Crystal, Space group, Case, Method, Remark, Result
matlockite-type lead bromide fluoride, -, -, r²SCAN, -, mean phonon frequency (Pb) 63 cm-1; mean phonon frequency (Br) 90 cm-1; mean phonon frequency (F) 203 cm-1
Ba2YCu2CoO7, Pmmm, "(001) surface, ending in Ba over O", r²SCAN, -, work function 1.0 eV
half-Heusler ScNiBi, "F-43m, #216", "temperature: 300, bands: hse06, carriers: holes, doping: 19", r2SCAN's bands fitted to HSE06's (with spin-orbit coupling), -, "band gap of the bands used, in HSE06 with spin-orbit coupling 0.18 eV"
TiNiCu4Al2, "Pmmm, #47", -, PBEsol, without LO-TO splitting, highest zone-center phonon frequency 406 cm-1
Ge6SiC, "R3m, #160", +0.5% [0001] uniaxial strain, LDA, -, "density of states within about 0.2 eV of the Fermi level 0.063 states/eV per atom; energy relative to the unstrained cell 0.283 meV/atom; uniaxial stress, positive in tension 0.962 GPa"
HgGaSbTe, "R3m, #160", -, r2SCAN+rVV10, -, bulk modulus 49 GPa
Ca2V2O7 (calcium pyrovanadate), "P-1, #2", -1% biaxial strain parallel to (001), PBEsol, -, lowest optical phonon at the zone centre (negative if imaginary) 60.53 cm⁻¹; mean electronic relative permittivity 4.105; long-wavelength refractive index (mean over directions) 2.026
D023 MnPd3, I4/mmm, dilute Al solute, r²SCAN, it replaces Mn; with a chemical potential of -1.28 eV for the replaced atom, heat of solution from its element -2.28 eV